Calculated properties

[r2SCAN] amorphous W64Ni36 (remark: a learned potential made the glass; some cells are partly ordered; this method failed its lab check): κ_total at 300 K = 5.88 W m-1 K-1, ke (T = 300 K) = 5.31 W m-1 K-1, lattice thermal conductivity κL at 300 K = 0.57 W m-1 K-1
[r2SCAN] Ni3Nb2 metallic glass (remark: a learned potential made the glass; this method failed its lab check): κ_total at 300 K = 5.99 W m-1 K-1, ke (T = 300 K) = 5.16 W m-1 K-1, lattice thermal conductivity κL at 300 K = 0.84 W m-1 K-1